DFT results

DFT-r2SCAN run on rhombohedral Hf6InN (R-3, #148) finished: plasma energy = 2.63 eV, rms Fermi velocity ⟨v_F²⟩^(1/2) = 2.63 ×10⁵ m/s, ρ0 × λ = 19.6 ×10⁻¹⁶ Ω m², ωp,min = 2.51 eV, maximum Drude plasma frequency = 2.85 eV, product of resistivity and electron mean free path along the most favourable axis = 16.0 ×10⁻¹⁶ Ω m²
DFT-r2SCAN run on tetragonal Pd8Zn (I4/mmm, #139) finished: plasma energy = 5.72 eV, rms Fermi velocity ⟨v_F²⟩^(1/2) = 3.73 ×10⁵ m/s, ρ0 × λ = 7.13 ×10⁻¹⁶ Ω m², ωp,min = 5.59 eV, maximum Drude plasma frequency = 5.98 eV, product of resistivity and electron mean free path along the most favourable axis = 6.77 ×10⁻¹⁶ Ω m²
r2SCAN+rVV10 run on hexagonal La3ZrSb5 (P63/mcm, #193) finished: plasma energy = 3.04 eV, rms Fermi velocity ⟨v_F²⟩^(1/2) = 4.98 ×10⁵ m/s, ρ0 × λ = 34.5 ×10⁻¹⁶ Ω m², ωp,min = 1.77 eV, maximum Drude plasma frequency = 4.64 eV, product of resistivity and electron mean free path along the most favourable axis = 18.5 ×10⁻¹⁶ Ω m²
DFT-r2SCAN run on cubic TaNbFe2 (Fm-3m, #225) finished: plasma energy = 5.20 eV, rms Fermi velocity ⟨v_F²⟩^(1/2) = 4.67 ×10⁵ m/s, ρ0 × λ = 8.92 ×10⁻¹⁶ Ω m², spin polarisation of the current = 58 %
DFT-r2SCAN run on tetragonal Ti2MoNi (P4/mmm, #123) finished: plasma energy = 4.54 eV, rms Fermi velocity ⟨v_F²⟩^(1/2) = 3.69 ×10⁵ m/s, ρ0 × λ = 9.49 ×10⁻¹⁶ Ω m², ωp,min = 3.80 eV, maximum Drude plasma frequency = 4.87 eV, product of resistivity and electron mean free path along the most favourable axis = 7.95 ×10⁻¹⁶ Ω m²
DFT-r2SCAN run on cubic SrYPd4 (F-43m, #216) finished: plasma energy = 3.89 eV, rms Fermi velocity ⟨v_F²⟩^(1/2) = 4.51 ×10⁵ m/s, ρ0 × λ = 15.7 ×10⁻¹⁶ Ω m²
r2SCAN+rVV10 run on tetragonal CuMg2GeSe4 (I-42m, #121) finished: plasma energy = 2.05 eV, rms Fermi velocity ⟨v_F²⟩^(1/2) = 3.10 ×10⁵ m/s, ρ0 × λ = 38.3 ×10⁻¹⁶ Ω m², ωp,min = 0.91 eV, maximum Drude plasma frequency = 2.42 eV, product of resistivity and electron mean free path along the most favourable axis = 27.9 ×10⁻¹⁶ Ω m²
DFT-r2SCAN run on orthorhombic La2PdSn (Amm2, #38) finished: plasma energy = 2.10 eV, rms Fermi velocity ⟨v_F²⟩^(1/2) = 3.49 ×10⁵ m/s, ρ0 × λ = 42.5 ×10⁻¹⁶ Ω m², ωp,min = 1.28 eV, maximum Drude plasma frequency = 2.75 eV, product of resistivity and electron mean free path along the most favourable axis = 26.9 ×10⁻¹⁶ Ω m²
DFT-r2SCAN run on rhombohedral YNiAl4Ge2 (R-3m, #166) finished: plasma energy = 3.47 eV, rms Fermi velocity ⟨v_F²⟩^(1/2) = 7.47 ×10⁵ m/s, ρ0 × λ = 32.0 ×10⁻¹⁶ Ω m², ωp,min = 2.62 eV, maximum Drude plasma frequency = 3.83 eV, product of resistivity and electron mean free path along the most favourable axis = 25.9 ×10⁻¹⁶ Ω m²
DFT-r2SCAN run on hexagonal Zr6SiAs2 (P-62m, #189) finished: plasma energy = 1.92 eV, rms Fermi velocity ⟨v_F²⟩^(1/2) = 3.21 ×10⁵ m/s, ρ0 × λ = 45.9 ×10⁻¹⁶ Ω m², ωp,min = 1.91 eV, maximum Drude plasma frequency = 1.95 eV, product of resistivity and electron mean free path along the most favourable axis = 45.4 ×10⁻¹⁶ Ω m²
DFT-r2SCAN run on orthorhombic Sr3Cu4Zn4 (Immm, #71) finished: plasma energy = 4.75 eV, rms Fermi velocity ⟨v_F²⟩^(1/2) = 5.93 ×10⁵ m/s, ρ0 × λ = 14.0 ×10⁻¹⁶ Ω m², ωp,min = 4.47 eV, maximum Drude plasma frequency = 5.08 eV, product of resistivity and electron mean free path along the most favourable axis = 12.1 ×10⁻¹⁶ Ω m²
DFT-r2SCAN run on tetragonal LaAu2Ge2 (P4/nmm, #129) finished: plasma energy = 4.29 eV, rms Fermi velocity ⟨v_F²⟩^(1/2) = 6.99 ×10⁵ m/s, ρ0 × λ = 20.4 ×10⁻¹⁶ Ω m², ωp,min = 3.31 eV, maximum Drude plasma frequency = 4.70 eV, product of resistivity and electron mean free path along the most favourable axis = 17.0 ×10⁻¹⁶ Ω m²